{"formula": "Zn2Cd2SrBa", "sg": "#164", "xc": "r²SCAN+SOC", "V/N [Å^3/atom]": 29}